crystal, space group, system, functional, remark, result, lab value
Ti2Mn3Si, P63/mmc, -, DFT-r2SCAN, -, titanium 3d occupation number per atom 2.9; centre of gravity of the occupied Ti 3d states with respect to the Fermi energy -1.61 eV; manganese 3d occupation number per atom 5.8; centre of gravity of the occupied Mn 3d states with respect to the Fermi energy -2.41 eV; silicon 3p occupation number per atom 3.3; centre of gravity of the occupied Si 3p states with respect to the Fermi energy -3.78 eV, -
Sr2SbO2Se2, C2/m, -, DFT-r2SCAN, -, selenium 4p occupation number per atom 4.9; centre of gravity of the occupied Se 4p states with respect to the Fermi energy -2.87 eV, -
MoFeNi, C2/m, -, DFT-r2SCAN, -, bulk modulus K 218 GPa, -
Os2MnAl, Fm-3m, -, DFT-r2SCAN, -, magnetic moment per atom 0.0 μ_B/atom, -
monoclinic Cd₂P₂Se₆, C2/m, -, DFT-HSE06, -, theoretical minimum direct band gap 2.49 eV; theoretical Eg (with SOC) 2.05 eV, "Cd2P2Se6 (rhombohedral, R-3): band gap = 2.28 eV"
monoclinic Ga₈O₅(BO₄)(BO₃)₃, Cm, -, DFT-r2SCAN, signs depend on the cell's orientation, e11 0.15 C/m²; e12 -0.07 C/m²; e13 0.21 C/m²; e15 -0.14 C/m²; e24 0.08 C/m²; e26 0.00 C/m², -
Re2CoZn, P4mm, on the lattice of Mn2CoZn, DFT-r2SCAN, -, average nearest-neighbor distance ⟨dNN⟩ 2.535 Å; average distance from the Re site to its first coordination shell 2.726 Å, -
tetragonal FeNiPdPt, I4̄m2, -, DFT-r2SCAN, -, small-sphere absorption in water over the 400–700 nm range 11 μm²/μm³; small-sphere absorption in water over the 700–1350 nm range 3.9 μm²/μm³, -
Rb2Cd2PoO6, C2/m, -, DFT-r2SCAN, -, ΔE(VB1–VB2) 0.08 eV, -
Ba4Sb2Te, I-42d, -, r²SCAN+rVV10, -, volumetric mass density 5.37 g/cc; decomposition energy ΔEd (compound minus competing phases) -50 meV/atom; atomisation energy per atom 4.01 eV/atom, -
CsTl2MgCl5, Immm, -, r²SCAN+rVV10, -, volume 30 Å3/atom, -
C17H14NOP, P-1, -, r²SCAN+rVV10, -, electron effective mass m* 5.30 m0, -